Computed values

PtAu2Zn (P4/mmm, tetragonal)
functional: r²SCAN
imaginary part of the dielectric constant due to interband transitions at 3 eV: 10
imaginary part of the dielectric constant due to interband transitions at 5 eV: 6.0

Rh4BiSb12 (Im-3, cubic)
functional: r²SCAN
average Bader volume of Rh: 19.2 Å^3
average Bader volume of Bi: 28.7 Å^3
average Bader volume of Sb: 25.6 Å^3